Computed values

In in place of Si at the interface of ScSi(010) on Si(001) (1.69×10¹⁴ per cm²) was studied in r²SCAN (remark: a nearly equal site gives another shift; the reference site may not be converged; a lone dopant may differ; an idealized interface; this method failed its lab check), where its segregation energy from bulk Si equals -0.95 eV, its interface segregation energy with respect to a bulk-like site in ScSi equals -0.83 eV and its partition energy ΔE_part (ScSi − Si) equals -0.12 eV.

Within r²SCAN, SiO2/Si(110):Al_Si, interface site, abrupt model (sheet concentration of 1.59×10¹⁴ atoms/cm²) (remark: an idealized interface; this method failed its lab check) is found to have a segregation energy from bulk Si of -0.67 eV.

Bi in place of Ge or Si at the interface of SiO2 on Si0.75Ge0.25(001) (0.83×10¹⁴ per cm²) was studied in r²SCAN (remark: the reference site may not be converged; an idealized interface; this method failed its lab check), where its interface segregation energy with respect to a bulk-like site in Si0.75Ge0.25 equals 0.03 eV.

Within r²SCAN, Pd(001) contact on GaAs(001) with Ga replaced by Si at the interface (sheet concentration of 1.56×10¹⁴ atoms/cm²) (remark: the reference site may not be converged; a lone dopant may differ; an idealized interface; this method failed its lab check on Si and Ge) is found to have an interface segregation energy with respect to a bulk-like site in GaAs of -1.79 eV.

SiO2/Si(111):C_Si, interface site, abrupt model (sheet concentration of 1.95×10¹⁴ atoms/cm²) was studied in r²SCAN (remark: an idealized interface; this method failed its lab check), where its segregation energy from bulk Si equals -0.89 eV and its ΔV_dopant (electron energy, SiO2 − Si) equals -0.21 eV.

Within r²SCAN, interstitial hydrogen segregated at the NiSi2(001)/Si(001) interface (sheet concentration of 0.84×10¹⁴ atoms/cm²) (remark: another sort of site lies lower; an idealized interface; this method failed its lab check) is found to have a segregation energy from bulk Si of -1.37 eV, an interface segregation energy with respect to a bulk-like site in NiSi2 of -1.52 eV and a dopant-induced shift of the electron Schottky barrier of -0.02 eV.

In in place of Si at the interface of Ti5Si3(10-11) on Si(001) (0.56×10¹⁴ per cm²) was studied in r²SCAN (remark: another sort of site lies lower; the contact is strongly strained; an idealized interface; this method failed its lab check), where its segregation energy from bulk Si equals -1.37 eV and its interface segregation energy with respect to a bulk-like site in Ti5Si3 equals -2.42 eV.

nitrogen substituted for arsenic at the interface of In0.25Ga0.75As grown on GaAs(001) (sheet concentration of 1.56×10¹⁴ atoms/cm²) was studied in HSE, where its interface segregation energy with respect to a bulk-like site in GaAs equals -0.15 eV, its interface segregation energy with respect to a bulk-like site in In0.25Ga0.75As equals 0.00 eV, its partitioning energy (bulk In0.25Ga0.75As minus bulk GaAs) equals -0.15 eV and its band offset shift (In0.25Ga0.75As − GaAs) equals 0.04 eV.

Within r²SCAN, NiSi2(110) contact to Si(110) with phosphorus substituted for silicon at the interface (sheet concentration of 0.8×10¹⁴ atoms/cm²) (remark: a nearly equal site gives another shift; an idealized interface; this method failed its lab check) is found to have a segregation energy from bulk Si of -0.51 eV, an interface segregation energy with respect to a bulk-like site in NiSi2 of -0.81 eV and a dopant-induced shift of the electron Schottky barrier of -0.15 eV.

Ni substituting for Mo at the MoSi2(110)/Si(001) interface (sheet concentration of 1.12×10¹⁴ atoms/cm²) was studied in r²SCAN (remark: another sort of site lies lower; an idealized interface; this method failed its lab check), where its interface segregation energy with respect to a bulk-like site in MoSi2 equals -1.21 eV and its dopant-induced shift of the electron Schottky barrier equals 0.08 eV.